Simulation summary

According to r2SCAN+D3(BJ), C2H6Hg2O6S2 (C2/c) (under 1.5 GPa) (remark: doubtful) has a reciprocal of the direction-averaged inverse hole effective mass of 1.199 m0.
According to vdW-DF2, B1 strontium monoxide has a reciprocal of the direction-averaged inverse hole effective mass of 0.887 m0, a VRH shear modulus G of 58.62 GPa, a Young's modulus (Voigt–Reuss–Hill average) of 142.8 GPa, an elastic constant C11 of 166.2 GPa and an elastic constant C12 of 43.67 GPa. In experiments on SrO (Fm-3m), the shear modulus is 59 GPa (rocksalt), the Young's modulus is 143 GPa (cubic, 293 K, polycrystal average from single-crystal data), the C11 is 160.1 GPa (cubic, single crystal, 300 K) and the C12 is 43.5 GPa (rock salt, single crystal).
At the HSE06 level, AgAlSe2O8 (C2/m) (under 4 GPa) (remark: doubtful) shows a reciprocal of the direction-averaged inverse hole effective mass of 4.165 m0.
At the r2SCAN level, CaSe2 (Pna2_1) shows a reciprocal of the direction-averaged inverse hole effective mass of 0.455 m0.
According to r2SCAN, Ba2SeH2 (I4/mmm) (-1.6% uniaxial deformation along [100]) (remark: doubtful: two programs disagree under PBEsol) has a reciprocal of the direction-averaged inverse hole effective mass of 2.069 m0.
According to PBEsol, RbCaSbBr6 (P-31c) has a reciprocal of the direction-averaged inverse hole effective mass of 8.543 m0 and a total energy with respect to the P312-ordered phase of -0.219 meV/atom.
At the LDA level, Li3HF2 (C2/c) shows a reciprocal of the direction-averaged inverse hole effective mass of 2.247 m0, a VRH shear modulus G of 53.60 GPa, a Young's modulus (Voigt–Reuss–Hill average) of 127.2 GPa, a max. Γ phonon freq. (computed cell) of 1014 cm^-1, an enthalpy of mixing ΔH_mix from the Fm-3m end members LiF and LiH of 19.80 meV/atom and a ν_VRH of 0.186.
According to LDA, ScInN2 (Pmm2) (remark: doubtful) has a reciprocal of the direction-averaged inverse hole effective mass of 0.763 m0.
According to r2SCAN+D3(BJ), ZrSHBr (R3m) has a reciprocal of the direction-averaged inverse hole effective mass of 1.041 m0.
At the LMBJ level, SnCdZn6Se8 (P-42m) shows a reciprocal of the direction-averaged inverse hole effective mass of 0.817 m0.
At the LDA level, ScGaN2 (R-3m) (in the ScInN2 lattice) shows a reciprocal of the direction-averaged inverse hole effective mass of 0.595 m0.
According to rSCAN, In3Ga2AlP6 (Pm) ([010]–[100] shear strain: +6.75%) has a reciprocal of the direction-averaged inverse hole effective mass of 0.253 m0.